lithium strontium orthophosphate (P6_1, #169) / r2SCAN meta-GGA (remark: signs depend on the cell's orientation) / nonlinear optical coefficient d33 -0.94 pm/V / nonlinear optical coefficient d31 0.24 pm/V
CuGa3P2Se2 (P-4m2, #115) / r2SCAN meta-GGA (remark: signs depend on the cell's orientation) / nonlinear optical coefficient d31 58.6 pm/V
CaMgP2Se6 (R3, #146) / r2SCAN meta-GGA (remark: signs depend on the cell's orientation) / nonlinear optical coefficient d22 -14.4 pm/V / nonlinear optical coefficient d33 3.82 pm/V / nonlinear optical coefficient d11 -2.79 pm/V / nonlinear optical coefficient d31 -0.09 pm/V
SbBO3 (Cc, #9) / r2SCAN meta-GGA (remark: signs depend on the cell's orientation) / nonlinear optical coefficient d33 6.28 pm/V / nonlinear optical coefficient d12 3.67 pm/V / nonlinear optical coefficient d31 3.03 pm/V / nonlinear optical coefficient d32 1.14 pm/V / nonlinear optical coefficient d11 -0.48 pm/V / nonlinear optical coefficient d13 -0.20 pm/V
yttrium gallium zirconium oxide Y3Ga5ZrO14 (P321, #150) / r2SCAN meta-GGA (remark: signs depend on the cell's orientation) / nonlinear optical coefficient d11 -1.93 pm/V
Se2S (P21) / r2SCAN meta-GGA (remark: signs depend on the cell's orientation) / nonlinear optical coefficient d14 -28.9 pm/V / nonlinear optical coefficient d22 -21.5 pm/V / nonlinear optical coefficient d16 -5.82 pm/V / nonlinear optical coefficient d23 -4.18 pm/V
magnesium titanium tin oxide Mg2TiSnO6 (R3, #146) / r2SCAN meta-GGA (remark: signs depend on the cell's orientation) / nonlinear optical coefficient d33 -8.35 pm/V / nonlinear optical coefficient d22 1.93 pm/V / nonlinear optical coefficient d11 1.80 pm/V / nonlinear optical coefficient d31 -0.90 pm/V
KSi2BO6 (P212121) / r2SCAN meta-GGA (remark: signs depend on the cell's orientation) / nonlinear optical coefficient d14 -0.14 pm/V
Se2F (P1, #1) / r2SCAN meta-GGA (remark: signs depend on the cell's orientation) / nonlinear optical coefficient d33 -40.3 pm/V / nonlinear optical coefficient d31 37.9 pm/V / nonlinear optical coefficient d11 -35.2 pm/V / nonlinear optical coefficient d16 20.1 pm/V / nonlinear optical coefficient d32 -14.5 pm/V / nonlinear optical coefficient d13 -9.81 pm/V